Computed values

r2SCAN gives CaZnGa (space group P6<sub>3</sub>/mmc) an unscreened plasma energy of the conduction electrons of 4.62 eV, a minimum Drude plasma frequency over polarization directions of 3.76 eV, a first (lowest) plasmon energy of 12.36 eV, a Q<sub>LSP</sub> (−ε′/ε″) at 633 nm of 0.41, a solar energy absorption of an opaque layer of 36 % and a daylight transmission at 10 nm thickness of 28 %. LDA predicts that MgCdSe<sub>2</sub> (space group R-3m) has an E<sub>f</sub> of -0.81 eV atom⁻¹. PBEsol gives a KZrTe<sub>2</sub>(11-20) slab (space group R3m) (4.1 Å thick layer) (remark: doubtful: the cell's symmetry or starting geometry may have kept it from a lower structure) a work function Φ of 3.29 eV. r2SCAN+rVV10 predicts that K<sub>8</sub>As<sub>2</sub>Po (space group Immm) has an average Bader volume of K of 24.8 Å³, an average Bader volume of As of 62.0 Å³ and an average Bader volume of Po of 71.1 Å³. r2SCAN predicts that Cs<sub>2</sub>Al<sub>2</sub>Sb<sub>2</sub>O<sub>7</sub> (space group P-3m1) has a u<sub>rms</sub> of Cs along c at 298 K of 0.138 Å, a Cs RMS displacement ⊥ c at 298 K of 0.116 Å, a u<sub>rms</sub> of Al along c at 298 K of 0.122 Å, an Al RMS displacement ⊥ c at 298 K of 0.081 Å, a u<sub>rms</sub> of Sb along c at 298 K of 0.108 Å and a Sb RMS displacement ⊥ c at 298 K of 0.094 Å. r2SCAN+rVV10 gives Ca<sub>3</sub>InSb<sub>3</sub> (space group Pnma) a b-axis electron effective mass of 0.15 m0, a conduction-band effective mass along a of 0.34 m0 and an electron mass parallel to the c-axis of 0.67 m0. PBEsol+DMFT gives Mn<sub>4</sub>Fe<sub>2</sub>AlGa (space group Pmmm) a largest lasting magnetic moment of any d shell in the paramagnetic regime of 1.991 μB and a max. instantaneous d moment of 2.691 μB. PET-MAD-S 1.6 (machine-learned potential) gives Ta<sub>2</sub>ZrAsP<sub>2</sub> (space group Amm2) (remark: without LO-TO splitting) a highest optical phonon frequency at Γ of 366 cm-1. r2SCAN with HSE06 band edges predicts that N substituting for O (NO) in CaSc<sub>2</sub>O<sub>4</sub> (space group Fd-3m) (remark: further charges may be stable) has an emission FWHM at 300 K for electron capture in charge state 0 of 0.68 eV. r2SCAN with HSE06 band edges predicts that a Cd<sub>3</sub>Al/HfO<sub>2</sub> stack (remark: a learned potential made the glass; doubtful) has a p-SBH of 4.256 eV. PBEsol on HSE06 bands predicts that electrons in Cu2O (space group Pn-3m) has a m*<sub>DOS</sub> (all valleys, 300 K) of 0.86 m0, a band-edge effective density of states at T = 300 K of 2.0 ×10¹⁹ per cm³, a modelled thermoelectric power at 1 × 10¹⁸ carriers/cm³ and 300 K of -440 uV/K, a modeled maximum power factor at 300 K of 32 μW/(cm K²), an ε<sub>inf</sub> of 7.20 and an ε<sub>s</sub> of 8.1. r2SCAN gives Mo<sub>2</sub>OsTe<sub>4</sub> (space group P-1) a V/N of 26.0 Å³/atom.